With DFT-r2SCAN, we obtain for Hf_Sc in Lu2ScAlO6 (R3) (1-in-4 replacement) a calculated width of the largest electronic gap close to EF of 3.480 eV and a calculated energy gap between occupied and unoccupied states of 0.931 eV.